{"formula": "tetragonal Rb2KZnF6 (rubidium potassium zinc fluoride)", "sg": "#87", "xc": "r²SCAN", "μ_0M [T]": 0.068, "spin polarisation at the Fermi level [%]": -100}
{"formula": "monoclinic CuSiF6·4H2O", "sg": "#14", "xc": "r²SCAN+rVV10", "μ_0M [T]": 0.069}
{"formula": "tetragonal Fe1 Ge1 N1 U1", "sg": "#129", "xc": "r²SCAN", "μ_0M [T]": 0.74, "spin polarisation at the Fermi level [%]": 17}
{"formula": "trigonal RbBaUI6 (rubidium barium uranium iodide)", "sg": "#163", "xc": "r²SCAN+U", "μ_0M [T]": 0.072}
{"formula": "rhombohedral Ba3BiO6 (barium bismuth oxide)", "sg": "#148", "xc": "r²SCAN", "μ_0M [T]": 0.063, "spin polarisation at the Fermi level [%]": -100}
{"formula": "orthorhombic Cs-Sr compound Cs5Sr", "sg": "#65", "xc": "r²SCAN", "μ_0M [T]": 0.004, "spin polarisation at the Fermi level [%]": 10}
{"formula": "monoclinic Li2Ni3F8 (lithium nickel fluoride)", "sg": "#12", "xc": "r²SCAN+U", "μ_0M [T]": 0.48}
{"formula": "SrCuPdF6", "sg": "C2", "xc": "r²SCAN+U", "μ_0M [T]": 0.26}
{"formula": "tetragonal Rb4CuHg3F12 (rubidium copper mercury fluoride)", "sg": "#139", "xc": "r²SCAN+U", "μ_0M [T]": 0.033}
{"formula": "cubic Gd2V2O7 (gadolinium vanadium oxide)", "sg": "#227", "xc": "r²SCAN+U", "μ_0M [T]": 0.18}
{"formula": "monoclinic La-Co-Ga compound La4CoGa", "sg": "#15", "xc": "r²SCAN", "μ_0M [T]": 0.052, "spin polarisation at the Fermi level [%]": -14}
{"formula": "ZnGaF6", "sg": "R-3", "xc": "r²SCAN", "μ_0M [T]": 0.13}
{"formula": "rhombohedral AgNiF3 (silver nickel fluoride)", "sg": "#148", "xc": "r²SCAN+U", "μ_0M [T]": 0.35}
{"formula": "CrPa(AsO4)2", "sg": "Cm", "xc": "r²SCAN+U", "μ_0M [T]": 0.22, "spin polarisation at the Fermi level [%]": -36}
{"formula": "cubic EuPdSi (europium palladium silicide)", "sg": "#198", "xc": "r²SCAN", "μ_0M [T]": 1.22, "spin polarisation at the Fermi level [%]": 61}
{"formula": "cubic Ni4InSe8 (nickel indium selenide)", "sg": "#216", "xc": "r²SCAN", "μ_0M [T]": 0.12, "spin polarisation at the Fermi level [%]": 71}